{"formula": "Sr2PaScBi4", "sg": "P2/m", "xc": "r2SCAN+rVV10", "E_hull [meV/atom]": 19, "E_coh [eV atom⁻¹]": 3.98, "crystallographic density D_x [g/cc]": 7.94, "formation energy per atom including spin-orbit coupling [eV atom⁻¹]": -0.843}
{"formula": "MnTaO5", "sg": "Pnma", "xc": "r2SCAN+U", "E_hull [meV/atom]": 223, "crystallographic density D_x [g/cc]": 4.70, "formation energy per atom including spin-orbit coupling [eV atom⁻¹]": -2.160}
{"formula": "C10H8Cu3I3N2S", "sg": "P-1", "xc": "r2SCAN+rVV10", "E_hull [meV/atom]": 230, "E_coh [eV atom⁻¹]": 4.67, "crystallographic density D_x [g/cc]": 3.36, "formation energy per atom including spin-orbit coupling [eV atom⁻¹]": -0.028}
{"formula": "C12H12F3NO3S", "sg": "P1", "xc": "r2SCAN+rVV10", "E_hull [meV/atom]": 260, "E_coh [eV atom⁻¹]": 4.81, "crystallographic density D_x [g/cc]": 1.70}
{"formula": "LiAg2NbSe4", "sg": "P-42m", "xc": "r2SCAN+rVV10", "E_hull [meV/atom]": 35, "E_coh [eV atom⁻¹]": 3.86, "crystallographic density D_x [g/cc]": 4.57}
{"formula": "Rb2K3AuP2", "sg": "P63/mmc", "xc": "r2SCAN+rVV10", "E_hull [meV/atom]": 0.0, "E_coh [eV atom⁻¹]": 2.39, "crystallographic density D_x [g/cc]": 3.42, "formation energy per atom including spin-orbit coupling [eV atom⁻¹]": -0.479}
{"formula": "BaAcON", "sg": "Pca2_1", "xc": "r2SCAN+rVV10", "E_hull [meV/atom]": 67, "E_coh [eV atom⁻¹]": 5.45, "crystallographic density D_x [g/cc]": 6.70, "formation energy per atom including spin-orbit coupling [eV atom⁻¹]": -2.028}
{"formula": "YFeIrO6", "sg": "P-31c", "xc": "r2SCAN+U", "E_hull [meV/atom]": 168, "crystallographic density D_x [g/cc]": 6.92, "formation energy per atom including spin-orbit coupling [eV atom⁻¹]": -1.799}
{"formula": "lithium hexafluorogermanate", "sg": "P321", "xc": "DFT (r2SCAN)", "E_hull [meV/atom]": 0.0, "E_coh [eV atom⁻¹]": 4.33, "crystallographic density D_x [g/cc]": 3.60}
{"formula": "AgAuS2", "sg": "P21/c", "xc": "DFT (r2SCAN)", "E_hull [meV/atom]": 0.0, "E_coh [eV atom⁻¹]": 3.17, "crystallographic density D_x [g/cc]": 7.39, "formation energy per atom including spin-orbit coupling [eV atom⁻¹]": -0.135}
{"formula": "LiCuMn2O6", "sg": "Cm", "xc": "r2SCAN+U", "E_hull [meV/atom]": 82, "crystallographic density D_x [g/cc]": 3.79}
{"formula": "CuInTeO6", "sg": "P4_2nm", "xc": "DFT (r2SCAN)", "E_hull [meV/atom]": 61, "E_coh [eV atom⁻¹]": 3.97, "crystallographic density D_x [g/cc]": 6.54, "formation energy per atom including spin-orbit coupling [eV atom⁻¹]": -1.120}
{"formula": "K4IrO4", "sg": "C2/m", "xc": "DFT (r2SCAN)", "E_hull [meV/atom]": 0.0, "E_coh [eV atom⁻¹]": 3.83, "crystallographic density D_x [g/cc]": 4.02, "formation energy per atom including spin-orbit coupling [eV atom⁻¹]": -1.399}
{"formula": "Rb3YF7", "sg": "Cm", "xc": "DFT (r2SCAN)", "E_hull [meV/atom]": 41, "E_coh [eV atom⁻¹]": 4.38, "crystallographic density D_x [g/cc]": 3.62}
{"formula": "Cr2Se3S", "sg": "P3m1", "xc": "r2SCAN+rVV10", "E_hull [meV/atom]": 182, "E_coh [eV atom⁻¹]": 3.69, "crystallographic density D_x [g/cc]": 5.30}
{"formula": "C14H16B2FeO4", "sg": "C2/m", "xc": "r2SCAN+rVV10", "E_hull [meV/atom]": 244, "E_coh [eV atom⁻¹]": 5.04, "crystallographic density D_x [g/cc]": 1.70}
{"formula": "CuScCl4", "sg": "C2/c", "xc": "r2SCAN+rVV10", "E_hull [meV/atom]": 58, "E_coh [eV atom⁻¹]": 4.09, "crystallographic density D_x [g/cc]": 2.99}
{"formula": "C13H14Co", "sg": "Pc", "xc": "r2SCAN+rVV10", "E_hull [meV/atom]": 168, "E_coh [eV atom⁻¹]": 4.92, "crystallographic density D_x [g/cc]": 1.67}
{"formula": "Ca2RhVO6", "sg": "P2_1/c", "xc": "DFT (r2SCAN)", "E_hull [meV/atom]": 62, "E_coh [eV atom⁻¹]": 5.65, "crystallographic density D_x [g/cc]": 5.03}
{"formula": "NaAg4F7", "sg": "P1", "xc": "DFT (r2SCAN)", "E_hull [meV/atom]": 2, "E_coh [eV atom⁻¹]": 3.11, "crystallographic density D_x [g/cc]": 5.82}
{"formula": "elpasolite Cs2NaSmF6", "xc": "DFT (r2SCAN)", "remark": "4f levels left out", "E_hull [meV/atom]": 0.0, "crystallographic density D_x [g/cc]": 4.84}
{"formula": "Mg3MnO4", "sg": "Pm-3m", "xc": "r2SCAN+U", "E_hull [meV/atom]": 31, "crystallographic density D_x [g/cc]": 4.05}
{"formula": "RbSCl3", "sg": "P-1", "xc": "r2SCAN+rVV10", "E_hull [meV/atom]": 110, "E_coh [eV atom⁻¹]": 2.61, "crystallographic density D_x [g/cc]": 2.55}
{"formula": "AlC3NH8Cl2", "sg": "P-1", "xc": "r2SCAN+rVV10", "E_hull [meV/atom]": 99, "E_coh [eV atom⁻¹]": 4.08, "crystallographic density D_x [g/cc]": 1.56}